Compound  Symmetry  Functional  Result
Li4Ce3YSe8  R-3m  r2SCAN  conduction-band density-of-states effective mass 0.50 m_e; conduction-band effective DOS at room temperature 9e+18 cm^-3; splitting between the lowest CB and the next like-spin CB 0.04 eV; separation between the spin-up and spin-down conduction band minima 0.15 eV; effective hole mass for density of states calculations 24 m_e; effective density of states in the valence band at room temperature 2.9e+21 cm^-3
wurtz-stannite Ag₂CdGeS₄  -  r2SCAN  conduction-band density-of-states effective mass 0.17 m_e; conduction-band effective DOS at room temperature 1.8e+18 cm^-3; energy separation between the two lowest conduction bands 1.11 eV; hole effective mass 0.91 m_e; effective hole mass for density of states calculations 1.3 m_e; effective density of states in the valence band at room temperature 3.7e+19 cm^-3
K₃AsBr₆  P2₁/c  r²SCAN+rVV10  conduction-band density-of-states effective mass 2.1 m_e; conduction-band effective DOS at room temperature 7.9e+19 cm^-3; energy separation between the two lowest conduction bands 0.00 eV; hole effective mass 5.6 m_e; effective hole mass for density of states calculations 6.3 m_e; effective density of states in the valence band at room temperature 4e+20 cm^-3
La₂ZrN₂S₂  I4/mmm  r2SCAN  conduction-band density-of-states effective mass 0.92 m_e; conduction-band effective DOS at room temperature 2.2e+19 cm^-3; energy separation between the two lowest conduction bands 0.10 eV; hole effective mass 0.46 m_e; effective hole mass for density of states calculations 1.1 m_e; effective density of states in the valence band at room temperature 2.9e+19 cm^-3
BiSiSe₃  R3̄  r²SCAN+rVV10  conduction-band density-of-states effective mass 0.22 m_e; conduction-band effective DOS at room temperature 2.7e+18 cm^-3; energy separation between the two lowest conduction bands 1.04 eV; hole effective mass 0.56 m_e; effective hole mass for density of states calculations 0.67 m_e; effective density of states in the valence band at room temperature 1.4e+19 cm^-3
Cs₂Pm₂ZrS₆  C2/m  r²SCAN+rVV10  conduction-band density-of-states effective mass 0.85 m_e; conduction-band effective DOS at room temperature 2e+19 cm^-3; energy separation between the two lowest conduction bands 0.36 eV; hole effective mass 0.97 m_e; effective hole mass for density of states calculations 2.2 m_e; effective density of states in the valence band at room temperature 7.9e+19 cm^-3
NiFe₂V₃(PO₄)₆  P1  r²SCAN+U  conduction-band density-of-states effective mass 19 m_e; conduction-band effective DOS at room temperature 2e+21 cm^-3; splitting between the lowest CB and the next like-spin CB 0.00 eV; separation between the spin-up and spin-down conduction band minima 0.00 eV; effective hole mass for density of states calculations 15 m_e; effective density of states in the valence band at room temperature 1.5e+21 cm^-3
Ag₂TiV₂S₆  C2/m  r2SCAN  conduction-band density-of-states effective mass 3.3 m_e; conduction-band effective DOS at room temperature 1.5e+20 cm^-3; splitting between the lowest CB and the next like-spin CB 0.34 eV; hole effective mass 2.6 m_e; effective hole mass for density of states calculations 3.9 m_e; effective density of states in the valence band at room temperature 2e+20 cm^-3
Na₄NiF₆  R3̄c  r²SCAN+U  conduction-band density-of-states effective mass 13 m_e; conduction-band effective DOS at room temperature 1.2e+21 cm^-3; splitting between the lowest CB and the next like-spin CB 0.00 eV; separation between the spin-up and spin-down conduction band minima 0.10 eV; hole effective mass 6.4 m_e; effective hole mass for density of states calculations 8.0 m_e
C₁₂H₂₂N₆O₁₀  P1̄  r²SCAN+rVV10  conduction-band density-of-states effective mass 11 m_e; conduction-band effective DOS at room temperature 9.6e+20 cm^-3; energy separation between the two lowest conduction bands 0.19 eV; hole effective mass 28 m_e; effective hole mass for density of states calculations 18 m_e; effective density of states in the valence band at room temperature 2e+21 cm^-3
Ru3(CO)6Cl6·8H2O  P-1  r²SCAN+rVV10  conduction-band density-of-states effective mass 11 m_e; conduction-band effective DOS at room temperature 8.6e+20 cm^-3; energy separation between the two lowest conduction bands 0.00 eV; effective hole mass for density of states calculations 18 m_e; effective density of states in the valence band at room temperature 1.9e+21 cm^-3; energy offset between the first and second valence bands 0.16 eV
CsKNaCl₃  P2₁/m  r²SCAN+rVV10  conduction-band density-of-states effective mass 0.44 m_e; conduction-band effective DOS at room temperature 7.3e+18 cm^-3; energy separation between the two lowest conduction bands 0.70 eV; hole effective mass 2.5 m_e; effective hole mass for density of states calculations 5.3 m_e; effective density of states in the valence band at room temperature 3.1e+20 cm^-3